First-principles data

CrFeTeO$_{6}$ [No. 102]
functional: r2SCAN+U
magnetization M: 0.2 μ_B/atom

tugarinovite-type MoO$_{2}$(010)–Ni(111) interface
functional: r2SCAN+rVV10
remark: this method failed its lab check
ideal work of separation: 1.88 J/m²
W$_{ad}$ (capped at 2γ_metal): 1.88 J/m²
θ$_{c}$: 104 °